{"compound": "LaFeSi2", "space_group": "No. 63", "system": "neutral point defect Va_La, La-rich", "method": "DFT (r2SCAN)", "total magnetic moment change ΔM [μB]": 0.0}
{"compound": "Ba2WO5", "space_group": "No. 62", "system": "neutral point defect Va_Ba, 4c position, (x, y, z) = (0.02, 0.25, 0.21), barium-rich environment", "method": "DFT (r2SCAN)", "total magnetic moment change ΔM [μB]": 0.0}